Within PBEsol+DMFT, AlB₂Mn₂ MAB phase [Cmmm] is found to have a largest lasting moment of a d shell in the paramagnet of 0.454 μB, a largest instantaneous moment of a d shell of 1.858 μB and a mass enhancement of the quasiparticles of 1.613. Fe4Pt5 [I4/mmm] was studied in PBEsol+DMFT, where its largest lasting moment of a d shell in the paramagnet equals 2.723 μB and its largest instantaneous moment of a d shell equals 2.909 μB.